DFT results

Q: What does r²SCAN give for the tantalum gallium carbide Ta4GaC2 (Cmcm)?
A: The formation energy from the elements is -0.57 eV per atom.

Task: estimate the r²SCAN result for the Sc-Hf-In compound Sc3HfIn (P2_1/m).
Answer: formation energy from the elements -0.23 eV per atom